| formula | symmetry | method | L* | redness (a*) | CIELAB b* | chroma C* |
|---|---|---|---|---|---|---|
| CaLaIn6 | P4/mmm | r2SCAN | 91 | -2 | 4 | 4 |